{"formula": "Ag1 O3 P1(001) surface", "sg": "P2_1/c", "case": "outermost layer Ag, subsurface O", "xc": "r²SCAN", "offset of occupied surface levels above the VB edge [eV]": 0.12, "mean tensile surface stress (τ11 + τ22)/2 [N/m]": -0.1}